First-principles data

* SnSi5 (I-4m2): GFN1-xTB (tight binding) G_Hill 36.08 GPa, Hill-averaged Young's modulus 94.26 GPa, C11 135.9 GPa, C12 42.18 GPa, C13 63.50 GPa, C33 119.1 GPa
* KRu₂Si₂ (I4/mmm): DFT-PBE density 4.65 g/cm³, energy above the convex hull of competing phases 268 meV atom⁻¹, cohesive energy per atom 4.94 eV per atom, density of states at the Fermi level 0.60 per eV per atom